First-principles data

AlScDy2TeSe5 (space group Cm)
functional: DFT-r2SCAN
high-frequency dielectric constant: 9.43

CuLaGe (space group P-6m2)
functional: DFT-r2SCAN
partial DOS of La 5d states at E_F per eV and La atom: 0.77
partial DOS of La 4f states at E_F per eV and La atom: 0.056
partial DOS of Cu 3d states at E_F per eV and Cu atom: 0.050
partial DOS of Ge 4s states at E_F per eV and Ge atom: 0.005
partial DOS of Ge 4p states at E_F per eV and Ge atom: 0.22

Ag3Bi3TiS8 (space group R-3m)
functional: DFT-r2SCAN
atomic volume: 22.8 Å³ per atom

LiCu(SO4)F (space group C2/c)
functional: r2SCAN+U
maximum integrated spin magnetization within an atomic sphere: 0.76 μB
min E(other magnetic orders) − min E(altermagnetic orders): -5.4 meV per magnetic atom

C12H10Br2CdN4S4 (space group P21212)
functional: r2SCAN+rVV10
Bader partial charge averaged over Cd sites: 1.00 e
Bader partial charge averaged over C sites: 0.24 e
Bader partial charge averaged over N sites: -1.37 e
Bader partial charge averaged over H sites: 0.23 e
Bader partial charge averaged over S sites: 0.15 e
Bader partial charge averaged over Br sites: -0.63 e

AgPb2PaS5 (space group Cmc21)
functional: r2SCAN+rVV10 shifted to the HSE06 gap
long-wavelength index of refraction: 2.85
high-frequency dielectric constant: 8.11
real refractive index (589 nm): 3.17
double refraction at long wavelengths: 0.217
birefringence value (Δn) at λ = 589 nm: 0.283
direct optical absorption onset E_onset at 1 μm⁻¹: 2.33 eV

Ga3PtCa2 (space group P63/mmc)
functional: DFT-r2SCAN
CIELAB lightness: 78
a*: 3
CIELAB yellow-blue coordinate b*: 2
CIELAB chroma: 3

Al3Ag (space group P4/nmm), (100)-oriented surface, d_slab = 5.7 Å
functional: DFT-HSE06
work function: 4.21 eV

AlZnY (space group Ima2)
functional: DFT-r2SCAN
EFG tensor eigenvalue V_zz for Al: 1.21 ×10²¹ V/m²
η_Q(Al): 0.60
absolute value of the nuclear quadrupole coupling constant of aluminum: 4.27 MHz
highest zero-field quadrupole resonance frequency of the Al nuclei: 1.21 MHz

LaHS2 (space group P21/m), (010)-oriented surface, d_slab = 13.2 Å
functional: optB88-vdW
CBM depth below vacuum: 3.03 eV

Zn2AuPt2 (space group P4/mbm)
functional: DFT-r2SCAN
nearest-neighbour bond length d(Pt–Zn): 2.54 Å
nearest-neighbour spacing d(Au–Au): 2.84 Å

Ni3O4 (space group C2/m)
functional: r2SCAN+U
spin polarisation of the current: 100 %

TaCu2AgS4 (space group I-42m)
functional: DFT-r2SCAN
B/G ratio: 4.10
longitudinal wave speed c_L: 4.22 km/s
transverse acoustic velocity: 1.81 km/s
average sound velocity: 2.04 km/s
Debye characteristic temperature: 224 K
lower limit of lattice thermal conductivity: 0.59 W m-1 K-1

Al2Ga2InP5 (space group Imm2)
functional: PET-MAD-S 1.6 (machine-learned potential)
frequency of the lowest Γ-point optical mode (negative values denote imaginary frequencies): 65.03 1/cm
lattice thermal conductivity at 300 K, averaged over x, y and z: 29.82 W m-1 K-1
directionally averaged lattice thermal conductivity at 300 K without isotope scattering: 30.42 W m-1 K-1

scheelite-type hafnium(IV) silicate (space group I41/a)
functional: r2SCAN + SOC
spin splitting ΔE_VB: 0.00 meV
VB spin-splitting coefficient α: 0.00 eV Å
spin splitting Δ_CB: 0.00 meV
coefficient α of the linear-in-k spin splitting in the conduction band: 0.00 eV Å

Al17O21N3 (space group P1), O vacancy defect (Vac_O), at (0.84, 0.58, 0.82) on Wyckoff site 1a, growth optimized to form this defect
functional: r2SCAN with HSE06 band edges
remark: further charges may be stable
formation energy for E_F in the middle of the band gap: 1.58 eV

NiAs-type titanium monosulphide
functional: DFT-r2SCAN
unit-cell parameter a: 3.267 Å
c-axis length: 6.417 Å
experiment: a = 3.299, c = 6.38 Å (NiAs type)

CuAl2O4 (space group P1)
functional: r2SCAN+U
total magnetic moment per atom: 0.00 Bohr magnetons per atom

CdRb2GeSe4 (space group I-42m), constrained to the K2CdGeSe4 lattice
functional: DFT-r2SCAN
frequency of the lowest Γ-point optical mode (negative values denote imaginary frequencies): 57.21 1/cm
average ε_∞: 5.152
mean long-wavelength refractive index: 2.270
optical birefringence (extraordinary minus ordinary): 0.306

AlGeSe3 (space group P-31m), for T = 600 K
functional: r2SCAN+rVV10
single-grain lattice thermal conductivity κ_l (a axis, 100 nm grain): 3.1 W m-1 K-1
intragrain lattice thermal conductivity along b for a grain size of 100 nm: 3.1 W m-1 K-1
c-axis lattice thermal conductivity of a single 100 nm grain: 0.50 W m-1 K-1

NaYZnS3O12 (space group R3c)
functional: DFT-r2SCAN
density-of-states mass of conduction electrons: 0.55 m_0
CB effective density of states at 300 K: 1e+19 cm^-3
energy separation to the next conduction band: 1.06 eV
m_h: 3.6 m_0
hole DOS mass m_dh: 4.2 m_0
effective DOS N_v (T = 300 K): 2.2e+20 cm^-3

I4/mmm WSi2(001) on Im-3m Cs(110)
functional: r2SCAN+rVV10
separation work: 0.972 J m⁻²
shortest interfacial contact distance: 3.41 Å
CPD: 2.51 eV

non-crystalline La2Si2O7, Sn incorporated on the Si site (Sn_Si)
functional: DFT-HSE06
remark: this method missed its lab check; a learned potential made the glass; only 3 of 6 sites gave a value
SD of vertical charge transition level from E_VBM across defect sites (q: +1 → 0): 0.56 eV

zirconium nitride (100) covered by Y2BiO2 (103)
functional: r2SCAN+rVV10
separation work: 1.45 J m⁻²
shortest interfacial contact distance: 2.12 Å
CPD: 1.35 eV

ErHCl (space group R-3m)
functional: DFT-HSE06
remark: 4f levels left out
computed bandgap energy: 0.00 eV

Zn7NiLa2 (space group P-4m2)
functional: DFT-r2SCAN
Zn 3d PDOS per atom integrated over occupied states: 10
mean energy of the filled zinc 3d states measured from the Fermi level: -7.33 eV

CdSr2AsP (space group Cmc21)
functional: r2SCAN+rVV10
11 component of the elastic stiffness tensor in Voigt notation: 107 GPa
12 component of the elastic stiffness tensor in Voigt notation: 30.8 GPa
13 component of the elastic stiffness tensor in Voigt notation: 29.6 GPa
22 component of the elastic stiffness tensor in Voigt notation: 80.9 GPa
23 component of the elastic stiffness tensor in Voigt notation: 31.2 GPa
33 component of the elastic stiffness tensor in Voigt notation: 67.2 GPa

Ir3Mn (space group Cmmm)
functional: r2SCAN + SOC
m_orb(Mn) for M ∥ b: 0.060 μB
orbital contribution to the Mn magnetic moment with spins oriented along the c axis: 0.073 μB

Sn4TeS3 (space group Pm)
functional: r2SCAN+rVV10
Bader partial charge averaged over Sn sites: 0.91 e
Bader partial charge averaged over Te sites: -0.66 e
Bader partial charge averaged over S sites: -1.00 e

AgPd2Zr (space group Pmmn)
functional: DFT-r2SCAN
B_0: 160 GPa

bilayer CaCl2O4
functional: r2SCAN+rVV10
interfacial work of separation: 0.332 J m⁻²
in-plane interlayer spring constant per unit area (k_∥): 38.9 GPa/nm
van der Waals gap (nucleus to nucleus): 1.850 Å

In2.5Ga4.5Te10 (space group R32), configurationally random alloy
functional: DFT-HSE06
computed bandgap energy: 1.68 eV